First-principles data

Formula; Symmetry; System; Theory; Remark; Result
AlZnAuLi3As3; C2221; wavelength: 780, thickness: 2500, diameter: 30, bias: 5, gap: HSE06, bands: semilocal; a photodiode's simulation (drift-diffusion, with HSE06's gap and AMSET on r2SCAN's bands); -; "photodiode bandwidth 18.59 GHz; quantum efficiency at 780 nm 100 %; bandwidth-efficiency product 18.59 GHz; saturation current density 2302.3 A/cm²"
CdMg2O3; P-3m1; -; a photodiode's simulation (drift-diffusion, with HSE06's gap and AMSET on r2SCAN's bands); for evenly absorbed light, since the calculation absorbs none; "photodiode bandwidth 10.15 GHz; saturation current density 4461.7 A/cm²"